silver tetrachloroaurate (AgAuCl₄) (C2/c, No. 15)
functional: the Bethe-Salpeter equation for an X-ray absorption spectrum (on r2SCAN's bands)
remark: at one of Cl's 2 sites
σ_abs at the first Cl K-edge XAS peak (BSE): 0.19 Mb